NpCrOSe2 (C2/m, No. 12) | r²SCAN | total magnetization per formula unit 7.0 μB
K2CsSi2NH4F20 (P21, No. 4) | r²SCAN | total magnetization per formula unit 0.00 μB
Sn3In2Si2 (Cmcm, No. 63) | r²SCAN | total magnetization per formula unit 0.00 μB
Ni5Au (P4/mmm) | OFR2 (remark: another spin order may be lower) | total magnetization per formula unit 3.01 μB